Simulation summary

We ran DFT (r2SCAN) on La3Ir2Pd2Sn4 in Immm and found that its La 5d contribution to N(E_F) in states per eV per La atom is 0.82, its La 4f contribution to N(E_F) in states per eV per La atom is 0.087, its Ir 5d contribution to N(E_F) in states per eV per Ir atom is 0.35, its Pd 4d contribution to N(E_F) in states per eV per Pd atom is 0.18, its Sn 5s contribution to N(E_F) in states per eV per Sn atom is 0.017 and its Sn 5p contribution to N(E_F) in states per eV per Sn atom is 0.42.
We ran DFT (r2SCAN) on NiCeAsO in #129 and found that its Ce 5d contribution to N(E_F) in states per eV per Ce atom is 0.21, its Ce 4f contribution to N(E_F) in states per eV per Ce atom is 2.07, its Ni 3d contribution to N(E_F) in states per eV per Ni atom is 0.74, its As 4s contribution to N(E_F) in states per eV per As atom is 0.018, its As 4p contribution to N(E_F) in states per eV per As atom is 0.45 and its O 2p contribution to N(E_F) in states per eV per O atom is 0.042.
We ran r²SCAN+rVV10 on Ba5RhI5 in C2/m and found that its Ba 5d contribution to N(E_F) in states per eV per Ba atom is 0.56, its Rh 4d contribution to N(E_F) in states per eV per Rh atom is 0.088 and its I 5p contribution to N(E_F) in states per eV per I atom is 0.020.
When Sc3RhIn3Sn2 in P-62m is calculated with DFT (r2SCAN), the Sc 3d contribution to N(E_F) in states per eV per Sc atom is 0.65, the Rh 4d contribution to N(E_F) in states per eV per Rh atom is 0.22, the In 5s contribution to N(E_F) in states per eV per In atom is 0.018, the In 5p contribution to N(E_F) in states per eV per In atom is 0.14, the Sn 5s contribution to N(E_F) in states per eV per Sn atom is 0.012 and the Sn 5p contribution to N(E_F) in states per eV per Sn atom is 0.080.
We ran DFT (r2SCAN) on AgCu6Pt in #123 and found that its Pt 5d contribution to N(E_F) in states per eV per Pt atom is 0.19, its Cu 3d contribution to N(E_F) in states per eV per Cu atom is 0.092 and its Ag 4d contribution to N(E_F) in states per eV per Ag atom is 0.032.
When SnZn2La2 in #127 is calculated with DFT (r2SCAN), the La 5d contribution to N(E_F) in states per eV per La atom is 0.77, the La 4f contribution to N(E_F) in states per eV per La atom is 0.078, the Zn 3d contribution to N(E_F) in states per eV per Zn atom is 0.008, the Sn 5s contribution to N(E_F) in states per eV per Sn atom is 0.032 and the Sn 5p contribution to N(E_F) in states per eV per Sn atom is 0.16.
When BiRh4La2Sb3 in #115 is calculated with DFT (r2SCAN), the Sb 5p contribution to N(E_F) in states per eV per Sb atom is 0.36.
We ran DFT (r2SCAN) on ZnRh2Ta in #139 and found that its Ta 5d contribution to N(E_F) in states per eV per Ta atom is 0.73, its Rh 4d contribution to N(E_F) in states per eV per Rh atom is 0.71 and its Zn 3d contribution to N(E_F) in states per eV per Zn atom is 0.008.
We ran DFT (r2SCAN) on Pd4PtZn5 in P4/mmm and found that its Pd 4d contribution to N(E_F) in states per eV per Pd atom is 0.11, its Pt 5d contribution to N(E_F) in states per eV per Pt atom is 0.13 and its Zn 3d contribution to N(E_F) in states per eV per Zn atom is 0.007.
When Y4SrS5 in #12 is calculated with DFT (r2SCAN), the Sr 4d contribution to N(E_F) in states per eV per Sr atom is 0.27, the Y 4d contribution to N(E_F) in states per eV per Y atom is 0.72 and the S 3p contribution to N(E_F) in states per eV per S atom is 0.061.
When TiSc2B6 in #191 is calculated with DFT (r2SCAN), the Sc 3d contribution to N(E_F) in states per eV per Sc atom is 0.52, the Ti 3d contribution to N(E_F) in states per eV per Ti atom is 0.73 and the B 2p contribution to N(E_F) in states per eV per B atom is 0.097.
We ran DFT (r2SCAN) on Ga2Ni9Cr in #123 and found that its Cr 3d contribution to N(E_F) in states per eV per Cr atom is 1.01, its Ni 3d contribution to N(E_F) in states per eV per Ni atom is 0.91, its Ga 4s contribution to N(E_F) in states per eV per Ga atom is 0.039 and its Ga 4p contribution to N(E_F) in states per eV per Ga atom is 0.12.